Simulation summary

Ni3Co2 (C2/c); HSE06; DOS near EF (about ±0.2 eV): 0.270 states/eV per atom; spin polarisation near the Fermi level: -23.84 %; largest atomic spin magnetic moment: 2.157 μ_B
Ni3 Sn4 (#12); GGA-PBEsol; DOS near EF (about ±0.2 eV): 0.413 states/eV per atom
C4 Hf1 Mo1 Ti2 (#12), +1.5% biaxial strain in the (001) plane; v2-sregTM; DOS near EF (about ±0.2 eV): 0.336 states/eV per atom
Cu1 Nb1 Ni6 (#65), -3% biaxial strain in the (001) plane; HSE12; DOS near EF (about ±0.2 eV): 0.282 states/eV per atom; E_strain: 21.27 meV per atom; mean in-plane stress (negative in compression): -9.748 GPa
Mg1 Mn1 N1 Pt2 (#123); HSE06 (remark: not the ground state); DOS near EF (about ±0.2 eV): 0.195 states/eV per atom; spin polarisation near the Fermi level: -17.36 %; largest atomic spin magnetic moment: 3.807 μ_B
Cu1 Pd1 Zr2 (#123), +1% uniaxial strain along [110]; LDA; DOS near EF (about ±0.2 eV): 1.100 states/eV per atom; mean Fermi speed: 3.302 10⁵ m/s
C1 Cr2 Pd2 (#166), (10-11) face, 9.6 Å film; r2SCAN+rVV10 (remark: doubtful: the run may have ended in a false, metastable or unconverged electronic or spin state); DOS near EF (about ±0.2 eV): 0.875 states/eV per atom; spin polarisation near the Fermi level: 48.01 %; largest atomic spin magnetic moment: 2.661 μ_B
Al1 Au2, thin (110)-oriented layer, about 8 Å thick, with Mg for the outermost Al; HSE06 (remark: doubtful); DOS near EF (about ±0.2 eV): 0.260 states/eV per atom